According to r2SCAN+rVV10 with HSE06 band edges, P-3m1 La2O3(0001) on P42/mmc PtS(101) has a valence band offset of La₂O₃ with respect to PtS of -1.67 eV and a conduction band offset of La₂O₃ with respect to PtS of 2.04 eV.